| compound | space group | system | functional | net moment [μB/atom] |
|---|---|---|---|---|
| NbMnSb | F-43m | - | r2SCAN | 0.33 |
| TaTiVSnS8 | P2/m | - | r2SCAN+D3(BJ) | 0.16 |
| FePdNi4 | P-3m1 | 2 + 2 superlattice | LDA | 0.89 |
| Cs4CeAc3S8 | R-3m | - | r2SCAN+rVV10 | 0.06 |
| Ba2V3F10 | C2/m | - | r2SCAN+U | 0.00 |
| FrNiI3 | P63/mmc | - | r2SCAN+U+rVV10 | 0.00 |
| Lu6Hf3N10 | Cmc21 | - | r2SCAN | 0.00 |
| BaLa2O4 | Pnma | - | r2SCAN+rVV10 | 0.00 |